At the a learned potential, quasi-harmonic to first order, at constant pressure, on a structure that the potential relaxed and DFT didn't level, InRh<sub>4</sub>Tb<sub>3</sub> (P4/mmm) shows a heat capacity at constant pressure at 300 K by a learned potential of 197.6 J/(mol K).
According to GGA-PBEsol, beta-cristobalite SiO<sub>2</sub> (I-42d) (remark: doubtful: the k-mesh, or the interpolation on it, may be too coarse) has a mean linear thermal expansion coefficient at 300 K of 12.08 10⁻⁶/K, a thermal expansion coefficient across the c axis at 300 K of 18.61 10⁻⁶/K, a thermal expansion coefficient along the c axis at 300 K of -0.964 10⁻⁶/K, a mean Grüneisen parameter at 300 K of 0.458, a heat capacity at constant pressure at 300 K of 45.48 J/(mol K) and an entropy at 298.15 K of 42.90 J/(mol K). In experiments on SiO2 (alpha quartz, P3121), the standard entropy is 41.84 J/(mol K). In experiments on SiO2 (alpha-quartz, P3121), the Grüneisen parameter is 0.703 (298 K). In experiments on SiO2 (amorphous), the linear thermal expansion coefficient is 0.5 10⁻⁶/K (298 K). In experiments on SiO2 (quartz, P3121), the linear thermal expansion coefficient is 14 10⁻⁶/K (in the basal plane, 273 to 373 K) and the linear thermal expansion coefficient is 7.8 10⁻⁶/K (along c, 298 K). In experiments on SiO2 (α-tridymite), the heat capacity is 44.6 J/(mol K).
According to GGA-PBEsol, GeSi<sub>3</sub> (R3m) has a lowest optical phonon at the zone centre (negative if imaginary) of 90.44 cm⁻¹, a mean linear thermal expansion coefficient at 300 K of 3.586 10⁻⁶/K, a thermal expansion coefficient across the c axis at 300 K of 3.465 10⁻⁶/K, a thermal expansion coefficient along the c axis at 300 K of 3.830 10⁻⁶/K, a mean Grüneisen parameter at 300 K of 0.563 and a heat capacity at constant pressure at 300 K of 83.32 J/(mol K).
According to GGA-PBEsol, TiO (P6<sub>3</sub>/mmc) has an entropy at 298.15 K of 32.82 J/(mol K). In the lab, TiO (α) shows a standard entropy of 34.8 J/(mol K) (298.15 K).